crystal & symmetry & theory & remark & RPA energy gain of ferromagnetic over antiparallel alignment [meV per magnetic atom] \\
\hline
FeCN$_3$H$_6$S$_2$ & P2$_1$/c & the RPA on the spins' coupling (on r2SCAN+U's orbitals) & - & -575 \\
K$_2$NaVOF$_5$ & I4mm & the RPA on the spins' coupling (on r2SCAN+U's orbitals) & too small to rank the orders & 0.0 \\